Computed values

According to r2SCAN + spin-orbit coupling, ZnMoO4 (P21/c) has a valence spin splitting of 0.00 meV, a valence spin splitting coefficient α of 0.00 eV Å, a conduction spin splitting of 0.00 meV and a conduction spin splitting coefficient α of 0.00 eV Å.

According to a dielectric-dependent hybrid + spin-orbit coupling, the SrTiO₃–LaAl₀.₅Ga₀.₅O₃ heterointerface, pseudomorphic on SrTiO₃(001) has a hole barrier from the first layer into the second of 0.251 eV, a calculated first layer's gap of 3.447 eV and a calculated second layer's gap of 5.631 eV.

According to r²SCAN, Pb₅Zr₂Ti₃O₁₅ (PZT 40/60) (#25) has a distance to the next valence band of 0.16 eV.

At the LDA level, tetragonal potassium metaniobate shows a lowest optical phonon at the zone centre (negative if imaginary) of -87.92 cm⁻¹.

At the r2SCAN+rVV10 level, FrK₂Cu₃As₂ (#166) shows a field gradient Vzz (Cu) of -8.79 ×10²¹ V/m², a field gradient's asymmetry (Cu) of 0.01, a quadrupole coupling size (Cu) of 46.8 MHz, a highest NQR line (Cu) of 23.4 MHz, a field gradient Vzz (As) of 0.99 ×10²¹ V/m² and a field gradient's asymmetry (As) of 0.00.

According to r2SCAN + spin-orbit coupling, holes in ZrOF2 (Pca21) has a Seebeck coefficient at 600 K (doping 1e+18 per cm³) of 745 μV/K, a Seebeck coefficient at 600 K (doping 1e+19 per cm³) of 547 μV/K, a Seebeck coefficient at 600 K (doping 1e+20 per cm³) of 350 μV/K and a Seebeck coefficient at 600 K (doping 1e+21 per cm³) of 166 μV/K.

According to HSE06, Tl₂SnF₆ (#164) has a calculated band gap of 5.49 eV.

According to DD-RSH-CAM, ScWN₃ (#161) has a calculated band gap of 2.29 eV.

According to r²SCAN, Pd₆CuAg₂ (#69) has a permittivity at 633 nm (ε1) of -11 and a permittivity at 633 nm (ε2) of 17.

According to r²SCAN, Cu₂GaAl₂ (#59) has a permittivity at 633 nm (ε1) of 5.1 and a permittivity at 633 nm (ε2) of 32.

According to r2SCAN+rVV10 shifted to the HSE06 gap, CuC₁₀O₂N₂H₈S₂ (#2) has an onset of direct absorption at 1 per μm of 2.97 eV, a calculated onset above band gap of 0.17 eV, an onset of direct absorption at 10 per μm of 4.28 eV, a direct absorption at 589 nm of 0.00 per μm and an efficiency of an ideal solar cell 0.5 μm thick by direct absorption of 2.8 %.

At the r²SCAN level, SrMg₂MoN₄ (#31) shows an electron Frohlich coupling of 2.55, an electron polaron binding of 180 meV and a mean longitudinal polar phonon of 69 meV.